With r2SCAN with HSE06 band edges, we obtain for a substitutional fluorine impurity at the oxygen site in zinc oxide (ZnO) (space group No. 186) (Wyckoff site 2a, x = 0, y = 0, z = 0.13) a (+/0) thermodynamic transition level above the valence band edge of 2.41 eV and a (+/0) thermodynamic transition level below the conduction band edge of 0.03 eV.
Calculations on ZnInON (space group No. 29) with r²SCAN yield an EFG Vzz (N) of -0.81 ×10²¹ V/m², a (Vxx − Vyy)/Vzz at the N site of 0.46, a N quadrupolar coupling magnitude of 0.400 MHz and a highest-frequency N NQR line of 0.346 MHz.
With r2SCAN+rVV10, we obtain for Rb2TlGaBr4 (space group No. 10) an electron occupation of the 4p subshell per rubidium atom of 6.0, a mean energy of the filled rubidium 4p states measured from the valence band edge of -9.71 eV, an electron occupation of the 6s subshell per thallium atom of 2.0, a mean energy of the filled thallium 6s states measured from the valence band edge of -3.36 eV, an electron occupation of the 6p subshell per thallium atom of 0.8 and an electron occupation of the 4s subshell per gallium atom of 2.0.
Calculations on Bi3SbSe2Te4 (space group No. 160) ([1-100] axis strained uniaxially by +0.75%) with r2SCAN+D3(BJ) yield a mean transverse normal strain of -0.266 %.